First-principles data

## orthorhombic scandium(III) selenide (Fddd), absolute temperature 600 K
DFT (r2SCAN) results
phonon frequency at which cumulative κ_lat reaches 50% of the total: 45 cm^-1
phonon frequency at which cumulative κ_lat reaches 90% of the total: 107 cm^-1